First-principles data

r2SCAN with HSE06 band edges gives an Al antisite on the Ho site in HoAl$_3$(BO$_3$)$_4$ (R32, No. 155) (remark: 4f levels left out) a (0/-) thermodynamic transition level above the valence band edge of 6.09 eV, a (0/-) thermodynamic transition level below the conduction band edge of 1.43 eV, a (-/2-) thermodynamic transition level above the valence band edge of 6.74 eV and a (-/2-) thermodynamic transition level below the conduction band edge of 0.79 eV.
hybrid DFT (HSE06) gives an O monovacancy in α-Li$_3$BO$_3$ (site multiplicity 4, Wyckoff letter e, coordinates 0.47 0.14 0.4) a (2+/+) thermodynamic transition level above the valence band edge of 2.92 eV, a (2+/+) thermodynamic transition level below the conduction band edge of 4.35 eV, a (+/0) thermodynamic transition level above the valence band edge of 3.38 eV, a (+/0) thermodynamic transition level below the conduction band edge of 3.89 eV, a (0/-) thermodynamic transition level above the valence band edge of 6.67 eV and a (0/-) thermodynamic transition level below the conduction band edge of 0.60 eV.
r2SCAN with HSE06 band edges gives a F-for-O substitution in KNaLaNbO$_5$ (P4/nmm, No. 129) (Wyckoff position 8j (0.02, 0.02, 0.68)) (remark: further charges may be stable) a (+/0) thermodynamic transition level above the valence band edge of 3.80 eV.
hybrid DFT (HSE06) gives a F-for-O substitution in CuGaOS (P2$_1$/c, No. 14) a (+/-) thermodynamic transition level above the valence band edge of 0.83 eV and a (+/-) thermodynamic transition level below the conduction band edge of 0.51 eV.
r2SCAN with HSE06 band edges predicts that a F-for-Se substitution in roterbärite (BiCuPdSe$_3$) (Wyck. 4a, frac. coords. 0.23 0.13 0.91) has a (+/-) thermodynamic transition level above the valence band edge of 0.75 eV and a (+/-) thermodynamic transition level below the conduction band edge of 0.25 eV.
hybrid DFT (HSE06) predicts that a defect pair of a C antisite on the Si site and an O-for-C substitution in 4H-SiC (P6$_3$mc, No. 186) has a (2+/+) thermodynamic transition level above the valence band edge of 1.30 eV, a (2+/+) thermodynamic transition level below the conduction band edge of 1.84 eV, a (+/0) thermodynamic transition level above the valence band edge of 2.52 eV and a (+/0) thermodynamic transition level below the conduction band edge of 0.62 eV.
hybrid DFT (HSE06) predicts that a defect pair of a C-for-O substitution and a F-for-O substitution in monoclinic ZrO$_2$ has a (5+/-) thermodynamic transition level above the valence band edge of 2.76 eV and a (5+/-) thermodynamic transition level below the conduction band edge of 2.44 eV.
r2SCAN+rVV10 with HSE06 band edges predicts that Li at an interstitial site in S$_2$I$_2$O$_{11}$ (P2$_1$/c, No. 14) (remark: further charges may be stable) has a (+/0) thermodynamic transition level above the valence band edge of 3.42 eV and a (+/0) thermodynamic transition level below the conduction band edge of 0.91 eV.